tetragonal AlNb (#123) by r²SCAN => unit cell volume 33.45 Å³, number of formula units Z 1
tetragonal SnCoAg2S4 (#82) by PET-OMat-S (machine-learned potential) => unit cell volume (16 atoms) 366.3 Å³
tetragonal Al3Ni4MgCa2 (#115) by SevenNet-0 (machine-learned potential) => cell volume 174.3 Å³, number of atoms in the cell 10
Fe2Pt2PdNi (Cm) by PBEsol => unit cell volume (Z = 2) 158.2 Å³
monoclinic Nb2Ta4CN2 (#5) by r²SCAN => cell volume 243.7 Å³, number of formula units Z 2, volume per atom 13.54 Å³
hexagonal ZrSc (#187) by PBE => cell volume V 47.58 Å³, number of formula units Z 1
trigonal SrBaLi2Sb2 (#164) by r2SCANh => cell volume V 180.0 Å³, number of atoms in the cell 6, volume per atom 30.00 Å³
rhombohedral In4KRb3Sb4H4 (#160) by PBEsol => unit cell volume (hexagonal axes, 48 atoms) 1398 Å³
monoclinic AlSc4N5 (#12) by PET-OMAD-S (machine-learned potential) => cell volume V 212.1 Å³, number of formula units Z 2, volume per atom 10.60 Å³
tetragonal calcium carbonate (#76) by r²SCAN => unit-cell volume (20 atoms) 243.0 Å³
rhombohedral Na2RbP (#166) by LDA => conventional cell volume (hexagonal axes, Z = 3) 321.0 Å³
tetragonal FeCrAs (#129) by MACE-MPA-0 (machine-learned potential) => cell volume V (6 atoms) 78.52 Å³
orthorhombic Sc2Ba2O5 (#55) by r2SCAN+rVV10 => unit cell volume (Z = 2) 278.3 Å³
hexagonal AlIn3B8 (#191) by SG4 => volume of the unit cell 130.1 Å³, number of atoms in the cell 12
trigonal Ti2ScN3 (#164) by PBEsol => unit cell volume (6 atoms) 58.87 Å³
CoNi4Ru2Si4 (P3m1) by PET-OMat-S (machine-learned potential) => conventional cell volume 134.3 Å³, number of formula units Z 1
tetragonal Ti10SrBa9O30 (#75) by PBE+D3 => cell volume 641.5 Å³, number of atoms in the cell 50, volume per atom 12.83 Å³
PbGa2Te2Se2 (Cccm) by r2SCAN+rVV10 => unit cell volume 814.8 Å³, number of formula units Z 4, volume per atom 29.10 Å³
triclinic Zr2I2BrCl (#1) by HSE06+D3(BJ) => unit cell volume 325.6 Å³, number of atoms in the cell 12, volume per atom 27.13 Å³
CaZn(SO4)2 (P-3) by r²SCAN => volume of the unit cell 145.0 Å³, number of formula units Z 1
monoclinic Sn3SSe5 (#8) by MACE-MPA-0+D3(BJ) (machine-learned potential) => conventional cell volume (Z = 2) 451.3 Å³, volume per atom 25.07 Å³
α-calcium by MEAM (force field) => volume of the unit cell (4 atoms) 173.8 Å³
orthorhombic BiSnAg6 (#25) by PET-MAD-S 1.6 (machine-learned potential) => volume of the unit cell 157.8 Å³, number of atoms in the cell 8
cubic Mg4TeSe3 (#221) by AM05 => unit cell volume 174.5 Å³, number of formula units Z 1, volume per atom 21.81 Å³